First-principles data

- Ca3EuBr8 (R-3m), 151Eu Mössbauer spectroscopy: r2SCAN+rVV10 isomer shift at Eu nuclei (EuF3 standard) -13.0 mm/s, quadrupole coupling eQV_zz at the Eu site 1.61 mm/s, electric field gradient (EFG) Vzz at europium nuclei 1.28 ×10²¹ V/m², electric field gradient asymmetry η at the europium nucleus 0.00